r2SCAN gives MgCuAs (I-4c2) a unit cell volume of 795.8 Å³ and a number of formula units Z of 16.
TM gives stannite-type CuZn$_2$InS$_4$ a unit cell volume of 321.8 Å³ and a number of atoms in the cell of 16.
PET-OMAD-S (machine-learned potential) gives In$_2$Ga$_5$P$_4$As$_3$ (No. 8) a volume of the conventional unit cell of 632.6 Å³, a number of atoms in the cell of 28 and a volume per atom of 22.59 Å³.
r2SCAN gives Mg$_2$Sn$_5$S$_5$Se$_2$ (No. 160) a conventional cell volume (hexagonal axes, 42 atoms) of 983.4 Å³.
r2SCAN gives Cd$_7$Si (No. 123) a unit-cell volume (Z = 1) of 170.0 Å³.
r²SCANh predicts that KY18Cu5Si6S42 (R3) has a unit cell volume (hexagonal axes) of 4398 Å³ and a number of atoms in the cell of 216.
r²SCAN+rVV10 predicts that cubic spinel MgV$_2$O$_4$ has a unit cell volume (Z = 8) of 584.1 Å³ and a volume per atom of 10.43 Å³.
PBEsol predicts that ReFe$_6$Ge$_6$ (No. 191) has a cell volume V (13 atoms) of 164.9 Å³.
SCAN gives RuRh$_2$ (No. 164) a unit cell volume of 40.51 Å³, a number of formula units Z of 1 and a volume per atom of 13.50 Å³.
r2SCAN predicts that Ca$_5$As$_8$ (No. 12) has a unit-cell volume (26 atoms) of 661.4 Å³.
r2SCAN predicts that indium (No. 139) has a conventional cell volume (2 atoms) of 52.58 Å³.
BLYP predicts that CuSbTe (No. 62) has a volume of the unit cell (Z = 4) of 379.3 Å³ and a volume per atom of 31.61 Å³.